{"compound": "silver copper sulfide (AgCuS)", "space_group": "Pnma", "method": "r²SCAN", "energy above the convex hull [meV per atom]": 17, "cohesive energy [eV/atom]": 3.42, "ρ [g/cm³]": 6.33, "experiment": "AgCuS (stromeyerite, Cmcm): density 6.26 g/cm³ (from X-ray cell)"}
{"compound": "Y3Fe7Si2", "space_group": "R-3m", "method": "r²SCAN", "density of states at the Fermi level [per eV per atom]": 0.45}